First-principles data

With PBE+D3(BJ), we obtain for SiTe2 (P-3m1) a unit cell volume of 79.10 Å³ and a number of formula units Z of 1.
Calculations on PdHg (P213) with DFT (r2SCAN) yield a cell volume V (Z = 4) of 144.9 Å³.